According to PBEsol, Ba2ZnWO6 (Fm-3m) has a lowest Γ-point phonon frequency excluding acoustic modes (imaginary reported as negative) of 105.5 1/cm, a ⟨ε∞⟩ of 5.010, a directionally averaged long-wavelength refractive index of 2.238 and a ne − no of 0.000. At the LDA level, Pb2In2O5 (P4/mmm) shows a lowest Γ-point phonon frequency excluding acoustic modes (imaginary reported as negative) of -178.3 1/cm.